{"formula": "PbMn4Se2Te3", "sg": "I-4m2", "xc": "PBEsol+DMFT", "largest paramagnetic-state d-shell local moment at long times [μB]": 4.819, "instantaneous d-shell moment (maximum over sites) [μB]": 4.838}
{"formula": "MgZnO2", "sg": "Pmn21", "case": "-0.8% equibiaxial strain in (001)", "xc": "LDA", "strain energy [meV/atom]": 0.666, "mean in-plane stress σ_∥ (positive = tensile) [GPa]": -1.027}
{"formula": "ZnPSeS2", "sg": "C2/m", "case": "positive charge carriers (holes)", "xc": "HSE06 + spin-orbit coupling", "S (900 K, doping 1e+18 cm⁻³) [uV/K]": 709, "S (900 K, doping 1e+19 cm⁻³) [uV/K]": 511, "S (900 K, doping 1e+20 cm⁻³) [uV/K]": 314, "S (900 K, doping 1e+21 cm⁻³) [uV/K]": 133}
{"formula": "3C-SiC", "case": "iron replacing carbon (Fe_C)", "xc": "r2SCAN with HSE06 band edges", "trap level E_t − E_v (+/0) [eV]": 1.74, "donor ionization energy (+/0) [eV]": 0.49}
{"formula": "InGaBi2", "sg": "I-42d", "xc": "r2SCAN+rVV10", "remark": "metallic, and in good metals electrons carry most of the heat", "ratio of bulk modulus to shear modulus": 2.04, "longitudinal acoustic velocity [km s⁻¹]": 3.08, "transverse elastic wave velocity v_t [km s⁻¹]": 1.68, "average acoustic velocity [km s⁻¹]": 1.87, "Θ_D [K]": 171, "theoretical minimum κ_L [W/m-K]": 0.34}
{"formula": "MgCN2", "sg": "P63/mmc", "case": "under +2.25% shear between [1-100] and [11-20]", "xc": "GLLB-SC", "calculated smallest valence-to-conduction band gap at the same k-point [eV]": 6.369}
{"formula": "Sc3Pd12Sn", "sg": "P4/mmm", "xc": "r2SCAN", "DOS at the Fermi level [per eV per atom]": 0.52}
{"formula": "Ca4MgNb3N8", "sg": "R-3m", "xc": "r2SCAN", "Im ε_inter at ħω = 3 eV": 8.9, "Im ε_inter at ħω = 5 eV": 4.2}